CuScTe2 in P-421m; r²SCAN+rVV10; electric field gradient (EFG) Vzz at copper nuclei: 1.27 ×10²¹ V/m²; asymmetry parameter of the electric field gradient at Cu: 0.00; abs(CQ) for Cu: 6.77 MHz; highest pure quadrupole resonance frequency of copper: 3.38 MHz; electric field gradient (EFG) Vzz at scandium nuclei: -1.96 ×10²¹ V/m²; asymmetry parameter of the electric field gradient at Sc: 0.37
Cs3HO8Se2 in No. 11; r2SCAN; mean Bader charge on cesium atoms: 0.91 e; mean Bader charge on hydrogen atoms: 0.64 e; mean Bader charge on selenium atoms: 2.92 e; mean Bader charge on oxygen atoms: -1.15 e
InGaZnO4 (IGZO) in No. 10, pair made of substitutional F on the O site and substitutional N on the O site, ordered alloy structure; r2SCAN; (+3/+1) level relative to the valence band maximum: -0.55 eV; (+1/0) level relative to the valence band maximum: 0.66 eV
O3PdSr in No. 12, +2% (010) biaxial strain, out-of-plane dimension fixed; r2SCAN; lowest ω_opt(Γ) (< 0 if imaginary): 30.63 cm-1; mean electronic dielectric constant ε∞: 5.453; mean long-wavelength refractive index: 2.335